Simulation summary

With GGA-PBEsol, we obtain for Ru3CuPtNi7 in Pmmm a unit cell volume of 139.9 Å³ and a number of formula units Z of 1.
With r²SCAN, we obtain for monoclinic ZnNb₃Ta₆ in P2₁/m a unit cell volume of 352.8 Å³ and a number of formula units Z of 2.
With r2SCAN+rVV10, we obtain for orthorhombic MgSb₂O₆ in Pbcn a unit cell volume of 394.6 Å³, a number of formula units Z of 4 and a volume per atom of 10.96 Å³.
With r²SCAN, we obtain for pseudobrookite-type TiAl₂O₅ a unit cell volume of 324.7 Å³ and a number of atoms in the cell of 32.